compound & symmetry & case & theory & remark & result & experiment \\
\hline
NaSnSb & R3̄m & - & DFT (r2SCAN) & - & atomic volume 32.0 Å^3/atom & - \\
SnP₄F₂ & Pm & - & DFT (r2SCAN) & - & formation energy per atom -0.96 eV per atom & - \\
HfZr₃Ti₂N₆ & Amm2 & - & DFT (r2SCAN) & - & a 4.485 Å; cell parameter along the b axis 4.484 Å; c-axis lattice parameter 13.46 Å; density 7.757 g/cc; avg. NN distance rNN 2.187 Å; minimum first-shell coordination distance d_min of N 2.123 Å & - \\
rock-salt scandium monoarsenide & - & - & DFT (LDA) & - & bulk modulus B0 100 GPa & - \\
Al₂SeS & R3m & - & rev-vdW-DF2 & - & sliding barrier ΔE_slide 1.15 meV/Å²; interlayer sliding barrier (at the harder gap if there are two) 1.15 meV/Å² & - \\
HgZnSTe & R3m & - & HSEsol & - & calculated band gap 0.47 eV & - \\
RbSn3As3 & Cmc21 & - & hybrid DFT (HSE06) & - & calculated band gap 1.41 eV & - \\
K2Te & Fm-3m & +2% uniaxial strain along [001] & PW91 & - & electron effective mass m* 0.30 m_0 & - \\
CaPdBi & F4̄3m & - & DFT (r2SCAN) & - & formation energy per atom -0.78 eV per atom & - \\
Ca₂ZrSnO₆ & P2₁/c & - & DFT (PBE) & - & density 4.94 g/cc; signed distance to the hull of all other phases (positive above) 1 meV per atom; E_coh 5.96 eV per atom & - \\
KCoF₄ & Cmcm & transition: Néel & r2SCAN linear response & - & Curie-Weiss temperature from linear response -506 K; energy width of the spin-wave dispersion from a linear-response (LR) calculation 75 meV; magnon velocity from linear response 32.0 km/s & - \\
barium dihydroxide (Ba(OH)₂) & P3̄m1 & - & evGW0 & - & calculated band gap 6.91 eV & - \\
TiGeSi & C2/c & (001)-plane biaxial strain: +1.6% & WC & - & N(E) within ~0.2 eV of EF 0.357 states/eV per atom & - \\
Ca₃Ga₂N₄ & C2/c & - & DFT (r2SCAN) & - & bulk modulus B0 117 GPa & - \\
VO(SO4) & P4/n & - & DFT (PBE) & - & density 2.74 g/cc; signed distance to the hull of all other phases (positive above) 29 meV per atom; E_coh 5.13 eV per atom & VO(SO4) (α, P4/n): density 3.36 g/cm³ (powder, X-ray density) \\
L12 Fe3Pt & Pm-3m & (111) surface, 8.5 Å film & DFT (LDA) & - & N(E) within ~0.2 eV of EF 1.350 states/eV per atom; electron spin polarization in an energy window around EF -39.63 %; maximum site-projected spin moment 2.673 μ_B & - \\
PaAsTe & I4/mmm & - & r2SCAN+rVV10 & - & bulk modulus B0 84 GPa & - \\
Mg4CdS5 & I-4m2 & - & r2SCANh & - & formation energy per atom -1.51 eV per atom & - \\
Bi₂ClF₅ & Immm & - & DFT (r2SCAN) & - & atomic volume 15.9 Å^3/atom & - \\
NaAlTe2 & I-42d & - & hybrid DFT (HSE06) & - & calculated minimum direct energy gap 3.13 eV; calculated band gap including spin-orbit coupling 2.93 eV; density 3.72 g/cc; signed distance to the hull of all other phases (positive above) -10 meV per atom & - \\
LiMg₂In₂ & C2/m & - & DFT (r2SCAN) & - & solar absorptivity of a planar surface 23 %; quasi-static Q_LSPR (−ε1/ε2) at 300 nm 3.05; reflectance at 300 nm 83 %; T_vis (daylight, 10 nm thick film) 14 %; reflectivity difference ΔR between polarisations at λ = 300 nm 9 points; Ep,mid/Ep,max of the three principal plasma energies 0.92 & - \\
Dy₂Ni₂Sn & Immm & - & DFT (r2SCAN) & 4f moments left out & net magnetization 0.00 Bohr magnetons per atom & - \\
GeSiC₂ & P4̄m2 & -0.5% uniaxial strain parallel to [001] & GFN1-xTB (tight binding) & - & atomic volume 11.7 Å^3/atom & - \\
CrB-type tantalum monoboride & - & - & DFT (PBEsol) & - & N(E) within ~0.2 eV of EF 0.207 states/eV per atom; average Fermi velocity 6.642 10⁵ m/s; direction-averaged Drude plasma frequency 5.166 eV; direction-averaged ρλ 13.84 10⁻¹⁶ Ω m² & - \\